Simulation summary

DFT (r2SCAN) predicts that Ti10NiSnSb4 in I422 has an absorption of a small sphere in water (400 to 700 nm) of 15 μm²/μm³ and an absorption of a small sphere in water (700 to 1350 nm) of 6.2 μm²/μm³.
r2SCAN+U gives CsPuF4 in Pnma, #62 an electrons per atom (filled shells, F 2p) of 5.6 and a band centre from the valence band top (filled shells, F 2p) of -5.22 eV.
DFT (r2SCAN) predicts that Ca2NiCoN2 in Pmmm, #47 has a volume of 14.8 Å³/atom.
DFT (r2SCAN) predicts that NdCo2B2 in I4/mmm has a shear modulus of 98.9 GPa, a Young's modulus of 243 GPa, a Poisson ratio of 0.23, a density of 7.45 g/cm³, a hydrostatic bulk modulus of 147 GPa and a universal anisotropy index of 0.37.